Simulation summary

r²SCAN predicts that Rb3CrH6 (Fm-3m) has an electron DOS mass m<sub>de</sub> of 1.7 m_0, a conduction-band effective DOS at 300 K of 5.6e+19 cm^-3, an energy separation to the next conduction band of the same spin of 0.31 eV and a splitting between the top valence band and the next same-spin band of 0.00 eV.